When Mn₄RbS₈ (R3̄m) is calculated with r2SCAN, the convex hull distance ΔE_hull is 0.0 meV/atom, the atomization energy per atom is 3.80 eV per atom, the DOS at the Fermi level is 0.27 per eV per atom, the unrenormalized Sommerfeld coefficient γ0 is 8.2 mJ/(mol K²) and the mass density is 2.83 g/cm³.